Task: estimate the HSE06+D3 result for Hg2PI (Pmma).
Answer: cell volume V 479.0 Å³ and number of atoms in the cell 16

Task: estimate the MACE-MPA-0 (machine-learned potential) result for cubic perovskite barium titanate.
Answer: cell volume V 65.52 Å³, number of atoms in the cell 5 and volume per atom 13.10 Å³

Task: estimate the MACE-MPA-0+D3(BJ) (machine-learned potential) result for HfTiSn2S8 (C2/m).
Answer: cell volume V (24 atoms) 525.4 Å³ and volume per atom 21.89 Å³

Task: estimate the LDA result for cubic hafnium(IV) nitride (I-43d).
Answer: cell volume V 288.6 Å³ and number of atoms in the cell 28

Q: What does PET-MAD-S 1.6 (machine-learned potential) give for Ti3Ga (Pm-3m)?
A: The cell volume V (Z = 1) is 64.98 Å³.

Task: estimate the r²SCAN+rVV10 result for GaBiO (R-3m).
Answer: cell volume V (hexagonal axes, 18 atoms) 326.1 Å³

Task: estimate the PET-OMAD-S (machine-learned potential) result for Al2PAs (P-4m2).
Answer: cell volume V 173.1 Å³ and number of formula units Z 2

Task: estimate the r2SCAN result for ZrWO4 (Cmcm).
Answer: cell volume V (24 atoms) 295.4 Å³ and volume per atom 12.31 Å³

Q: What does LDA give for ScSiTe3 (P-31m)?
A: The cell volume V (10 atoms) is 284.9 Å³.

Task: estimate the r2SCAN result for ScMo3B8 (Fmmm).
Answer: cell volume V (48 atoms) 426.2 Å³

Q: What does r2SCAN give for HgBe3S3Se (Pmm2)?
A: The cell volume V is 141.0 Å³ and the number of atoms in the cell is 8.

Task: estimate the PET-OMAD-S (machine-learned potential) result for CdZrO3 (cadmium zirconate) (Pnma).
Answer: cell volume V 249.8 Å³ and number of atoms in the cell 20

Task: estimate the MACE-MPA-0 (machine-learned potential) result for PbSnNb2O6 (P4/mmm).
Answer: cell volume V 139.4 Å³, number of formula units Z 1 and volume per atom 13.94 Å³

Task: estimate the MS1 result for ZrTiPt2Si2 (P-4m2).
Answer: cell volume V 106.8 Å³ and number of formula units Z 1

Task: estimate the PBE result for TiYAl2O6 (P4/mmm).
Answer: cell volume V 98.97 Å³ and number of formula units Z 1

Task: estimate the r2SCAN result for RbMg3Co2In6 (P6/mmm).
Answer: cell volume V (Z = 1) 270.4 Å³

Task: estimate the LDA result for Ni6BiSb (Cmmm).
Answer: cell volume V (16 atoms) 200.9 Å³

Q: What does WC give for AuAgSn4 (P4/mmm)?
A: The cell volume V is 151.9 Å³ and the number of atoms in the cell is 6.

Q: What does optPBE-vdW give for LaRuBN (P4/nmm)?
A: The cell volume V is 113.9 Å³ and the number of atoms in the cell is 8.

Task: estimate the r²SCAN+rVV10 result for RaAcI5 (P21/m).
Answer: cell volume V (Z = 2) 660.2 Å³

Task: estimate the PBEsol result for CaGeSi (R3m).
Answer: cell volume V (hexagonal axes) 204.5 Å³ and number of formula units Z 3

Task: estimate the PBEsol result for TlMnF3 (Pm-3m).
Answer: cell volume V 74.44 Å³ and number of formula units Z 1

Q: What does WC give for SrCa4Mg (P4/mmm)?
A: The cell volume V is 225.0 Å³ and the number of formula units Z is 1.

Q: What does PBEsol give for HgZn (P-6m2)?
A: The cell volume V is 38.05 Å³, the number of formula units Z is 1 and the volume per atom is 19.02 Å³.